Simulation summary

[DFT (r2SCAN)] CuMnIO₆ (P4₂nm): mean spins with what they induce (Cu) = 0.87 μB, mean spins with what they induce (Mn) = 3.74 μB
[r²SCAN+rVV10] LiAl₂(OH)₆Br layered double hydroxide: formation energy = -1.92 eV per atom
[DFT (PBEsol)] HfGeO4 (C2/m) (remark: doubtful): hole mass (harmonic mean over directions) = 2.240 m_e
[DFT (r2SCAN)] Sc₄CoNi₂Pt (R3̄m): field gradient Vzz (Co) = 0.83 ×10²¹ V/m², field gradient's asymmetry (Co) = 0.00, quadrupole coupling size (Co) = 8.43 MHz, highest NQR line (Co) = 1.81 MHz, field gradient Vzz (Ni) = -0.02 ×10²¹ V/m²
[hybrid DFT (HSE06)] C₁₂H₁₁CdN₉O₃ (C2): calculated band gap = 3.86 eV
[G0W0 with spin-orbit coupling] TaO(PO4) (P4/n): calculated band gap = 6.33 eV
[r²SCAN+rVV10] FrHPo (Amm2): field gradient Vzz (H) = 3.00 ×10²¹ V/m², field gradient's asymmetry (H) = 0.01, quadrupole coupling size (H) = 0.207 MHz, highest NQR line (H) = 0.156 MHz, field gradient Vzz (Po) = 176 ×10²¹ V/m², field gradient's asymmetry (Po) = 0.02
[r²SCAN+U] Rb₂Tl₃PuO₆ (C2/m): mean Bader charge (Rb) = 0.84 e, mean Bader charge (Tl) = 0.68 e, mean Bader charge (Pu) = 2.69 e, mean Bader charge (O) = -1.07 e
[DFT (r2SCAN)] Ti₄TaN₅ (C2/m), no spin: calculated band gap = 0.00 eV
[r²SCAN+rVV10] NiAl(110) [Pm3̄m] on RbLuO₂(101̄4) [R3̄m], coincidence cell 3: shortest distance across = 1.80 Å, interface dipole = 2.90 eV
[r²SCAN+rVV10] AuAsTe₂ (P4/mmm): colour CIELAB (L*) = 91, colour CIELAB (a*) = -2, colour CIELAB (b*) = 2, colour CIELAB (C*) = 3
[DFT (r2SCAN)] IrSbS (Pca2₁): electron Frohlich coupling = 0.292, electron polaron binding = 7.6 meV, electron polaron mass = 0.70 m_e, hole Frohlich coupling = 0.306, hole polaron binding = 8.0 meV, hole polaron mass = 0.70 m_e